DFT results

crystal, symmetry, case, theory, remark, result
Y3ScO6, R-3, self-trapped electron, DFT-r2SCAN, -, EST 0.56 eV; Ec − Et 1.63 eV; lattice distortion energy 1.07 eV
Cs2GeCl6, "Fm-3m, no. 225", excess electron self-trapped as a small polaron, r²SCAN+rVV10, -, EST 0.39 eV; Ec − Et 1.42 eV; lattice distortion energy 1.03 eV
barium titanium oxide (BaTi2O5), "Pnma, no. 62", excess electron self-trapped as a small polaron, DFT-r2SCAN, -, EST 0.26 eV; Ec − Et 0.87 eV; lattice distortion energy 0.61 eV; hopping activation energy Ea 0.05 eV
SrCuSF, "P4/nmm, no. 129", excess electron self-trapped as a small polaron, DFT-r2SCAN, no self-trapped carrier was found, EST 0.00 eV